First-principles data

Crystal  Symmetry  Functional  Result
YScInN3  P3m1, trigonal  PBE+rVV10L  cell volume V (6 atoms) 77.77 Å³
CoTa2O7  P-1, triclinic  HSE06+D3  cell volume V (Z = 4) 435.2 Å³; volume per atom 10.88 Å³
1T-TiSe2  -  optB86b-vdW  cell volume V (Z = 1) 64.35 Å³
LaBrI2  Cmcm, orthorhombic  HSE06+D3  cell volume V 611.5 Å³; number of atoms in the cell 16; volume per atom 38.22 Å³
In2GaAs3  P3m1, trigonal  DFT (PBEsol)  cell volume V 158.3 Å³; number of formula units Z 1
Fe2PtAl  F-43m, cubic  DFT (r2SCAN)  cell volume V 209.3 Å³; number of atoms in the cell 16
KNaTaNbO6  F-43m  DFT (PBE)  cell volume V 513.0 Å³; number of formula units Z 4
Bi2Mo3O12  P21/c  optB88-vdW  cell volume V 963.6 Å³; number of formula units Z 4
ScBSb2  Amm2, orthorhombic  DFT (PBEsol)  cell volume V 658.7 Å³; number of atoms in the cell 32
NbPtS3Te  Pm, monoclinic  HSE06+D3(BJ)  cell volume V (Z = 1) 114.0 Å³
Na2BiInS4  P2/c  r2SCAN+rVV10  cell volume V (16 atoms) 354.4 Å³
Ca2Pt3O8  R-3m, rhombohedral  hybrid DFT (HSE06)  cell volume V (hexagonal axes) 510.5 Å³; number of atoms in the cell 39